First-principles data

Compound; Space group; Theory; Result
Pt5ZnAl2; Cmmm; r²SCAN; "shortest Pt–Zn distance 2.55 angstrom; shortest Pt–Al distance 2.66 angstrom"
CrMnFe14; Cmmm; r²SCAN; "minimum Fe–Fe interatomic distance 2.44 angstrom; shortest Cr–Fe distance 2.49 angstrom; shortest Mn–Fe distance 2.49 angstrom"
Na4Mn3US8; R-3m; r²SCAN; "shortest Mn–S distance 2.51 angstrom; shortest U–S distance 2.62 angstrom; shortest Na–S distance 2.83 angstrom"
Ra4Te3Se; Cmmm; r2SCAN+rVV10; "shortest Ra–Se distance 3.48 angstrom; shortest Ra–Te distance 3.56 angstrom"
C13H11NNiO6; P-1; r2SCAN+rVV10; "shortest H–O distance 0.96 angstrom; shortest H–C distance 1.08 angstrom; shortest C–O distance 1.26 angstrom; shortest N–C distance 1.33 angstrom; minimum C–C interatomic distance 1.38 angstrom; shortest Ni–O distance 2.03 angstrom"
RaNi3V2O8(OH)2; R-3m; r2SCAN+U; "shortest O–H distance 0.98 angstrom; shortest V–O distance 1.67 angstrom; shortest Ni–O distance 1.96 angstrom; shortest Ra–O distance 2.89 angstrom"
NaNpVCl6; P-31c; r2SCAN+U; "shortest V–Cl distance 2.52 angstrom; shortest Np–Cl distance 2.76 angstrom; shortest Na–Cl distance 2.84 angstrom"
At3Cl2; P1; r2SCAN+rVV10; "shortest At–Cl distance 2.52 angstrom; minimum At–At interatomic distance 2.95 angstrom"